Compound & Space group & Case & Functional & Remark & Result \\
\hline
C11H14N2OS & P-1 & - & r2SCAN+rVV10 & - & electric field gradient V_zz at O -15.6 ×10²¹ V/m²; quadrupole asymmetry parameter for oxygen 0.08; magnitude of e²qQ/h at the O site 9.67 MHz; frequency of the uppermost O NQR line 2.90 MHz; electric field gradient V_zz at S 20.6 ×10²¹ V/m²; quadrupole asymmetry parameter for sulfur 0.67 \\
Sr-Ni-Pt compound Sr₂NiPt & Amm2 & - & r²SCAN & - & wavelength of the reflectance dip 530 nm; dip reflectivity R_dip 41 % \\
manganese vanadium selenide MnV₂Se₄ & C2/m & - & r2SCAN+SOC & - & orbital magnetic moment of vanadium with spins along the b axis -0.017 μB \\
NiAs-type MgTe & P63/mmc & interstitial Te & HSE06 & further charges may be stable & (0/2+) thermodynamic transition level above the valence band edge 0.06 eV; (0/2+) thermodynamic transition level below the conduction band edge 1.45 eV \\
yttrium bismuth oxide Y₃BiO₆ & R3̄ & - & HSE06 & - & theoretical width of the largest electronic gap close to E_F 3.840 eV; theoretical HOMO-LUMO energy gap ΔE_HL 3.840 eV \\
AgTeO4 & Cccm & - & r²SCAN & - & hole eff. mass (a direction) 1.8 m0; effective mass of holes in the c direction 2.2 m0; m*_h,b 3.8 m0 \\
hafnium zirconium oxide HfZr₃O₈ & C2/m & same cell size and shape as HfTi₃O₈ & AM05 & doubtful: a control may not isolate what it is meant to, or may not be quite as described & theoretical energy band gap 3.84 eV \\
NaBaFe2F9 & P21/c & - & r2SCAN+U & - & Neel temperature 19 K; magnetic ordering temperature in the mean-field approximation 162 K; Curie–Weiss temperature -167 K \\
In₂Ga₄NP₄As & P1 & (100) biaxial strain, ε = +1% & HSE06 & without LO-TO splitting & top zone-centre optical mode 538 cm⁻¹ \\
potassium thallium sulfide KTlS & P3m1 & - & r²SCAN & - & length of lattice vector a 4.253 Å; c lattice constant 6.133 Å; density ρ 4.763 g/cm^3; average nearest-neighbor distance 2.926 Å \\
silver gold antimonide Ag₅Au₄Sb & P1̄ & - & r²SCAN & - & B_0 112 GPa \\
rock-salt HgSe & - & - & r²SCAN & - & transport spin polarization (negative if minority spins dominate) 0.00 %; smallest principal plasma frequency 5.20 eV; max. eigenvalue of the ω_p tensor 5.20 eV; ρ_0λ 13.7 10⁻¹⁶ Ω m²; resistivity × electron MFP, best axis 13.7 10⁻¹⁶ Ω m²; highest ρλ among the transport axes 13.7 10⁻¹⁶ Ω m² \\